DFT results

barium calcium magnesium antimonide BaCaMgSb2 in #36
functional: HSE06 + spin-orbit coupling
Seebeck coefficient at zero doping and T = 900 K: -73 μV K⁻¹

WMo2STe3Se2 in Cm, +1.5% biaxial strain in the (001) plane
functional: rVV10
min. optical phonon freq. at Γ (imag. as negative): 73.36 cm-1

In$_{2}$Ga$_{3}$P$_{3}$Te$_{3}$ in Cm
functional: HSE06
calculated bandgap energy: 1.4 eV

Ba$_{3}$LaS$_{4}$ in P2/c
functional: PET-MAD-S 1.6 (machine-learned potential)
bulk elastic modulus: 52 GPa

smithite (AgAsS$_{2}$)
functional: r²SCAN
E$_{f}$: -0.2 eV atom⁻¹

Sr$_{6}$Cu$_{2}$N in P2$_{1}$/c
functional: r²SCAN
N quadrupolar coupling constant C$_{Q}$ (absolute value): 0.324 MHz
highest NQR transition frequency for N: 0.306 MHz

La$_{2}$Pd$_{2}$Pt$_{6}$Sb in Amm2
functional: r²SCAN
DOS(E$_{F}$): 0.45 per eV per atom

K3Pu(BO3)2 in C2/m
functional: HSE06
calculated bandgap energy: 3.0 eV

Hf2TaMoGe2 in Pmc21
functional: BEEF-vdW
DOS near E$_{F}$ (about ±0.4 eV): 0.302 states/eV per atom
E$_{mix}$ (ref. HfMoGe and HfTaGe, both Pnma): -42.67 meV/atom

CaPbSeS in P4mm
functional: LDA
remark: doubtful: it includes the strain energy of another functional's geometry
E$_{f}$: -1.4 eV atom⁻¹

KNaTiF$_{6}$ in P312, biaxial ε$_{∥}$ = +1%, (10$\bar{1}$0) plane
functional: PBEsol
min. optical phonon freq. at Γ (imag. as negative): 62.33 cm-1
mean electronic dielectric constant ε$_{∞}$: 2.015
isotropically averaged refractive index n(λ → ∞): 1.419

Er$_{6}$CoBr$_{10}$ in P$\bar{1}$, at T = 600 K
functional: r2SCAN+rVV10
lattice contribution to the thermal conductivity along a within one grain of size 100 nm: 0.52 W m⁻¹ K⁻¹
lattice thermal conductivity along the b axis within a single 100 nm grain: 0.42 W m⁻¹ K⁻¹
c-axis lattice thermal conductivity of a single 100 nm grain: 0.40 W m⁻¹ K⁻¹

SrNiSi$_{2}$ in R$\bar{3}$m, indium-on-silicon substitution, 1 of 16 replaced
functional: vdW-DF2
energy of substitution: 0.7 eV

ScInO$_{3}$ in R$\bar{3}$, at T = 600 K
functional: r²SCAN
phonon frequency below which 50% of the heat is carried for a grain size of 100 nm: 84 cm-1
phonon frequency below which 90% of the heat is carried for a grain size of 100 nm: 263 cm-1

K$_{2}$YNpTe$_{4}$ in P2/m
functional: r2SCAN+rVV10
distance between the nearest yttrium and tellurium atoms: 3.11 Å
distance between the nearest neptunium and tellurium atoms: 3.16 Å
distance between the nearest potassium and tellurium atoms: 3.46 Å

Na$_{2}$ZnSiO$_{4}$ in Pna2$_{1}$
functional: r²SCAN
effective electron mass in the a direction: 0.43 mₑ
electron m* (∥ b): 0.45 mₑ
c-axis electron effective mass: 0.45 mₑ